DFT results

| compound | space group | theory | remark | result |
|---|---|---|---|---|
| SnRhIrMn | Pmmm | PBEsol | not the ground state | unit-cell volume 60.26 Å³; number of formula units Z 1; volume per atom 15.06 Å³ |
| Ru9Mo | P-6m2 | GFN1-xTB (tight binding) | - | unit-cell volume 145.3 Å³; number of formula units Z 1 |
| Cr2KRb3Cl9 | P-3m1 | r²SCAN+U+rVV10 | - | conventional cell volume (15 atoms) 411.9 Å³ |
| AlNiPdHf | P6_3mc | HSE06 | - | conventional cell volume (8 atoms) 124.6 Å³ |
| IrCoV2Si8 | R3m | PBEsol | - | conventional cell volume (hexagonal axes, Z = 3) 514.5 Å³ |
| ordered Ge2.5Si1.5C | Imm2 | r²SCAN | - | unit cell volume (20 atoms) 340.6 Å³ |
| Mo3Ti | P4/mmm | EAM (force field) | - | unit cell volume 63.80 Å³; number of atoms in the cell 4 |
| ScPtPdZn | I-4m2 | r²SCAN | - | volume of the unit cell (8 atoms) 125.5 Å³ |
| Sn2Rh3Sr | P6mm | PET-OMat-S (machine-learned potential) | - | volume of the unit cell (Z = 1) 125.7 Å³ |
| GaZnZr2 | P4/mmm | MACE-MPA-0 (machine-learned potential) | - | cell volume (Z = 1) 75.04 Å³ |
| RhHfGe | P-62m | r²SCAN | - | volume of the conventional unit cell 146.7 Å³; number of formula units Z 3 |
| Hf3Pd2N | Cmmm | r²SCAN | - | unit cell volume 192.7 Å³; number of atoms in the cell 12 |
| AlGaNi2S5 | P3m1 | r²SCAN+rVV10 | - | unit cell volume 162.4 Å³; number of atoms in the cell 9; volume per atom 18.04 Å³ |
| C13H6F4O4Se | P2_12_12_1 | SevenNet-0+D3(BJ) (machine-learned potential) | - | conventional cell volume 1245 Å³; number of atoms in the cell 112 |
| Co4AgTi | F-43m | PBEsol | doubtful | unit-cell volume 292.2 Å³; number of formula units Z 4 |
| Ti2ZrBa3O9 | P-3m1 | r²SCAN | - | unit-cell volume 201.0 Å³; number of formula units Z 1 |
| GaCoOsHf | F-43m | HSE06 | - | conventional cell volume 232.4 Å³; number of atoms in the cell 16; volume per atom 14.53 Å³ |
| Al3LuC3 | P6_3/mmc | PBEsol | - | unit cell volume (14 atoms) 168.4 Å³; volume per atom 12.03 Å³ |
| AlIr7 | Fm-3m | vdW-DF3-opt2 | - | unit cell volume (32 atoms) 453.8 Å³ |
| TaNb3As2N2 | Pmm2 | PBE | - | volume of the conventional unit cell 115.2 Å³; number of atoms in the cell 8 |
| Na5HCl4 | I4/mmm | PET-MAD-S 1.6 (machine-learned potential) | - | conventional cell volume (Z = 2) 420.0 Å³ |
| AgPt4MgSb | P4/mmm | PET-OMat-S (machine-learned potential) | - | unit cell volume (Z = 1) 123.9 Å³ |
| Ru2GeTi | P4/mmm | MACE-MPA-0 (machine-learned potential) | - | unit cell volume (Z = 1) 56.43 Å³ |
| InLiS | Cmcm | PET-MAD-S 1.6 (machine-learned potential) | - | conventional cell volume 271.3 Å³; number of formula units Z 4; volume per atom 22.61 Å³ |